First-principles data

LaZnPO (space group P4/nmm, tetragonal) (temperature: 300 K) was studied in r2SCAN, where its size of cubic forces relative to harmonic forces in per cent for classical thermal motion equals 17, its four-phonon percentage of the total scattering rate of heat-carrying phonons equals 7 and its percentage contribution of tunneling to thermal conductivity equals 2.